Computed values

According to r2SCAN+U, CePO4 (P6222) has a mean phonon frequency (Ce) of 136 cm-1, a mean phonon frequency (P) of 644 cm-1 and a mean phonon frequency (O) of 488 cm-1.

At the r2SCAN+rVV10 level, Cs2K2SI2 (I4/mmm) shows an electron density of states mass of 0.39 m_e, an effective density of conduction states at 300 K of 6.2e+18 per cm³, a distance to the next conduction band of 0.69 eV, a hole mass of 1.7 m_e, a hole density of states mass of 4.8 m_e and an effective density of valence states at 300 K of 2.6e+20 per cm³.